Computed values

| crystal | symmetry | functional | remark | result |
|---|---|---|---|---|
| tetragonal Ti5VPt2 | P-4m2, tetragonal | r2SCAN meta-GGA | - | log-log slope of magnetic moment versus volume 4.44; bulk modulus 165 GPa |
| monoclinic Y3RuSi3 | C2/m, monoclinic | r2SCAN meta-GGA | - | log-log slope of magnetic moment versus volume -0.50; bulk modulus 103 GPa |
| Ni5Pt7 | C2/m | r2SCAN meta-GGA | - | log-log slope of magnetic moment versus volume 0.59; bulk modulus 221 GPa |
| tetragonal BaLa | P4/nmm, tetragonal | r2SCAN meta-GGA | - | log-log slope of magnetic moment versus volume 1.85 |
| cubic NbRhSb | F-43m, cubic | r2SCAN meta-GGA | - | log-log slope of magnetic moment versus volume 0.77; bulk modulus 163 GPa |
| hexagonal Ca2La3Ge3 | P63/mcm, hexagonal | r2SCAN meta-GGA | - | log-log slope of magnetic moment versus volume 0.02; bulk modulus 49.7 GPa |
| triclinic Sr12Fe8O27 | P-1, triclinic | r2SCAN+U | - | log-log slope of magnetic moment versus volume 0.11; bulk modulus 133 GPa |
| tetragonal Co2MnGa | P4/mmm, tetragonal | r2SCAN meta-GGA | - | log-log slope of magnetic moment versus volume 1.17; bulk modulus 181 GPa |
| orthorhombic Y6PdS4 | Cmcm, orthorhombic | r2SCAN meta-GGA | - | log-log slope of magnetic moment versus volume 0.47; bulk modulus 85.3 GPa |
| TiFeRuGa | I-4m2 | r2SCAN meta-GGA | - | log-log slope of magnetic moment versus volume 2.96; bulk modulus 178 GPa |
| orthorhombic ZrNi6Ga6 | Immm, orthorhombic | r2SCAN meta-GGA | - | log-log slope of magnetic moment versus volume 3.84; bulk modulus 161 GPa |
| V4WS8 | P63/mmc | r2SCAN meta-GGA | - | log-log slope of magnetic moment versus volume 6.58; bulk modulus 84.6 GPa |
| antiperovskite Mn3PdN | Pm-3m, cubic | r2SCAN meta-GGA | - | log-log slope of magnetic moment versus volume 0.66; bulk modulus 136 GPa |
| monoclinic Ca2Fe2Ge2C | C2/m, monoclinic | r2SCAN meta-GGA | - | log-log slope of magnetic moment versus volume 1.46; bulk modulus 74.2 GPa |
| tetragonal FePdPt4P | P4/mmm, tetragonal | r2SCAN meta-GGA | - | log-log slope of magnetic moment versus volume 0.20; bulk modulus 229 GPa |
| tetragonal MnPd6Te | P4/mmm, tetragonal | r2SCAN meta-GGA | - | log-log slope of magnetic moment versus volume 0.30; bulk modulus 154 GPa |
| CoNi9Rh2 | P4/mmm | r2SCAN meta-GGA | - | log-log slope of magnetic moment versus volume 0.85; bulk modulus 218 GPa |
| Ni7Ir3 | C2/m | r2SCAN meta-GGA | - | log-log slope of magnetic moment versus volume 1.84; bulk modulus 244 GPa |
| Er3Co11B4 | P6/mmm | r2SCAN meta-GGA | 4f moments left out | log-log slope of magnetic moment versus volume 1.30; bulk modulus 185 GPa |
| La2MnGa6 | Fm-3m | r2SCAN meta-GGA | - | log-log slope of magnetic moment versus volume 1.01; bulk modulus 70.9 GPa |
| cubic ytterbium ruthenate | Fd-3m, cubic | r2SCAN meta-GGA | - | log-log slope of magnetic moment versus volume 0.16; bulk modulus 198 GPa |
| rhombohedral Fe4Co3 | R-3m, rhombohedral | r2SCAN meta-GGA | - | log-log slope of magnetic moment versus volume 0.37; bulk modulus 201 GPa |
| tetragonal Ti5NbCo4 | P4/mmm, tetragonal | r2SCAN meta-GGA | - | log-log slope of magnetic moment versus volume 1.93; bulk modulus 154 GPa |
| tetragonal CoNi6Al | P4/mmm, tetragonal | r2SCAN meta-GGA | - | log-log slope of magnetic moment versus volume 0.63; bulk modulus 208 GPa |